Calculated properties

r2SCAN+rVV10 predicts that trigonal Ta2C(10-10)/rhombohedral Ga2O3(10-11) has a shortest distance across of 1.96 Å and an interface dipole of -0.465 eV.
HSE06 hybrid DFT predicts that Sn8Au2Pd3Co (Pm) (remark: doubtful: it includes the strain energy of another functional's geometry) has a formation energy of -0.30 eV/atom.
HSE06 hybrid DFT predicts that a Li atom occupying a Zn lattice site in Zn3CdTe4 (P-43m) has a transition level above valence band (0/-1) of 0.08 eV and a transition level below conduction band (0/-1) of 1.96 eV.
r2SCAN shifted to the HSE06 gap predicts that K3SnHF8 (C2/c) has a refractive index at 589 nm (along c) of 1.38, a refractive index at 589 nm (along b) of 1.38 and a refractive index at 589 nm (along a) of 1.40.
DD-r2SCANH predicts that B2PAs (P-4m2) (-0.75% biaxial strain in the (100) plane) has a calculated smallest direct gap of 1.960 eV.
r2SCAN meta-GGA gives Co2YGe2 (I4/mmm) a volume of 15.8 Å³/atom.
r2SCAN with HSE06 band edges predicts that a F atom occupying a Te lattice site in Ag2La2O2TeSe (P4mm) (in the growth that favours it most) (remark: further charges may be stable) has a formation energy with Fermi level in mid gap of 1.67 eV.
r2SCAN+rVV10 shifted to the HSE06 gap gives TaSrCsS4 (P2_1/m) an onset of direct absorption at 1 per μm of 3.78 eV, a calculated onset above band gap of 0.27 eV, an onset of direct absorption at 10 per μm of 3.95 eV, a direct absorption at 589 nm of 0.00 per μm and an efficiency of an ideal solar cell 0.5 μm thick by direct absorption of 0.4 %.
r2SCAN meta-GGA predicts that Cu2AgAu6 (C2/m) has an elastic constant (C44) of 41.7 GPa, an elastic constant (C55) of 23.7 GPa, an elastic constant (C66) of 39.1 GPa, an elastic constant (C15) of 7.1 GPa, an elastic constant (C25) of 5.3 GPa and an elastic constant (C35) of -9.3 GPa.
r2SCAN+U predicts that KU2P3O12 (R-3c) has a field gradient Vzz (K) of -2.25 ×10²¹ V/m², a field gradient's asymmetry (K) of 0.12, a quadrupole coupling size (K) of 3.28 MHz, a highest NQR line (K) of 1.65 MHz, a field gradient Vzz (P) of -0.35 ×10²¹ V/m² and a field gradient's asymmetry (P) of 0.88.
PET-OMat-S+D3(BJ) (machine-learned potential) predicts that 3R-MoSSe (+1.5% biaxial strain in the (0001) plane, other dimensions held) has an energy relative to the unstrained cell of 6.003 meV/atom and a mean in-plane stress, positive in tension of 3.453 GPa.
HSE06 hybrid DFT predicts that Ge on Si's site in amorphous Si4O5N2 (mean over sites) (remark: this method missed its lab check in oxides; a learned potential made the glass; HSE06 spreads holes too much in silica; only 1 of 6 sites gave a value) has a vertical level above valence band (charge +1 to 0) of 1.28 eV, a vertical level below conduction band (charge +1 to 0) of 3.80 eV, a vertical level above valence band (charge 0 to +1) of -0.83 eV, a vertical level below conduction band (charge 0 to +1) of 5.91 eV, a vertical level above valence band (charge 0 to -1) of 6.15 eV and a vertical level below conduction band (charge 0 to -1) of -0.45 eV.
r2SCAN meta-GGA predicts that RhCu2S4 (Imma) has a volume of 16.7 Å³/atom.
r2SCAN+SOC gives SnAgTm (P6_3mc) (remark: The undoped crystal's own electrons and holes change the coefficient by 10 μV/K or more up to 10²⁰ per cm³ at 300 K, up to 10²¹ at 600 K and up to 10²¹ at 900 K, and the second set's often at heavier doping and lower temperature too. Those values, of which some even have their sign reversed, hang on the overlap, and on giving electrons and holes the same relaxation time. r2SCAN can close a real gap. In the DFT code and without spin-orbit coupling, HSE06 gives these bands no gap) a undoped Seebeck coefficient (300 K) of -14 μV/K, a undoped Seebeck coefficient (600 K) of -25 μV/K and a undoped Seebeck coefficient (900 K) of -31 μV/K.
r2SCAN meta-GGA gives ZnLuKS3 (Cmcm) a formation energy of -1.73 eV/atom.
r2SCAN+rVV10 predicts that C7H13NO4 (Pc) has an energy above hull of 185 meV/atom, a cohesive energy of 4.44 eV/atom and a density of 1.49 g/cm³.
SevenNet-0 (machine-learned potential) gives Ni3Pd3Co (R3m) a lowest optical phonon at the zone centre (negative if imaginary) of 39.35 cm⁻¹.
LC-ωPBE gives ZnCd4Se5 (I-4m2) a lowest optical phonon at the zone centre (negative if imaginary) of 38.66 cm⁻¹.
r2SCAN+rVV10 predicts that Na2PdCl5 (Cmcm) has a field gradient Vzz (Na) of 0.80 ×10²¹ V/m², a field gradient's asymmetry (Na) of 0.26, a quadrupole coupling size (Na) of 2.01 MHz and a highest NQR line (Na) of 1.02 MHz.
r2SCAN+rVV10 gives Cs3GeSe3 (C2/c) an elastic constant (C44) of 8.0 GPa, an elastic constant (C55) of 12.8 GPa, an elastic constant (C66) of 12.5 GPa, an elastic constant (C15) of -3.6 GPa, an elastic constant (C25) of 2.4 GPa and an elastic constant (C35) of -1.4 GPa.
r2SCAN meta-GGA predicts that potassium triniobate (Cmcm) (at 600 K) has a cubic forces at classical thermal displacements percent of harmonic of 20, a four phonon percent of heat carrying phonons scattering of 18 and a tunnelling percent of conductivity of 34.
r2SCAN meta-GGA gives Al3Ba (P6_3/mmc) a wavelength (dip in reflectance) of 430 nm and a reflectance (dip in reflectance) of 53 %.
r2SCAN meta-GGA gives Ga2CoLa (Cmmm) (remark: metallic, and in good metals electrons carry most of the heat) a bulk over shear modulus of 1.93, a longitudinal sound speed of 4.51 km/s, a transverse sound speed of 2.49 km/s, a mean sound speed of 2.78 km/s, a Debye temperature of 305 K and a minimum lattice thermal conductivity of 0.72 W/(m K).
r2SCAN shifted to the HSE06 gap predicts that TiNp2K3S6 (C2/m) has a calculated onset above band gap of 0.26 eV, an onset of direct absorption at 10 per μm of 1.45 eV and an efficiency of an ideal solar cell 0.5 μm thick by direct absorption of 25.5 %.
r2SCAN meta-GGA gives heazlewoodite (nickel subsulfide) a plasma energy of 3.2 eV, a root mean square Fermi speed of 0.35 ×10⁶ m/s, a states of both spins at Fermi level of 0.41 per eV per atom, an electron phonon coupling lambda of 0.17, a transport electron phonon coupling of 0.17 and a phonon energy below which half of the transport coupling lies of 26 meV.
PET-OMAD-S (machine-learned potential) predicts that CaAg2SnS4 (I-42m) has a formation energy of -0.69 eV/atom.
r2SCAN meta-GGA predicts that a (331)-oriented RhSr2 surface (Fm-3m) has a work function of 2.59 eV.
r2SCAN+rVV10 gives CuLuRbSe3 (Cmcm) a states at the Fermi level of 0.72 per eV per atom.
r2SCAN+rVV10 predicts that BiAu2Na4Sb (Amm2) has an electron mass (along a) of 0.10 m_e, an electron mass (along b) of 0.58 m_e and an electron mass (along c) of 1.1 m_e.
r2SCAN meta-GGA gives Zn2NiSc3 (Cmmm) a formation energy of -0.42 eV/atom.
r2SCAN+rVV10 gives ZnN4H8Cl2 (C2/m) a net magnetic moment of 0.00 μB/atom.
r2SCAN meta-GGA predicts that SnAgCu6 (P-6m2) has an interband ε2 (0.5 eV) of 78, an interband ε2 (0.75 eV) of 55, an interband ε2 (1 eV) of 57, an interband ε2 (1.25 eV) of 38, an interband ε2 (1.5 eV) of 19 and an interband ε2 (2 eV) of 8.6.